DFT results

[DFT-LDA] FeNi (space group Pm-3m, cubic) (remark: doubtful: it includes the strain energy of another functional's geometry): ΔE (vs. P42/mmc phase) = 161.6 meV per atom